Calculated properties

| crystal | space group | method | result |
|---|---|---|---|
| Sc3TaO7 | Cmmm | PBE | cell volume 265.4 Å³; number of atoms in the cell 22 |
| Ba2TiSnO6 | P4/mmm | PBE | unit-cell volume 138.9 Å³; number of atoms in the cell 10 |
| IrPd2Al2Pb | P4/mmm | r²SCAN | unit cell volume 96.60 Å³; number of formula units Z 1 |
| UPd2Ga2 | I4/mmm | r²SCAN | unit cell volume (Z = 2) 185.2 Å³; volume per atom 18.52 Å³ |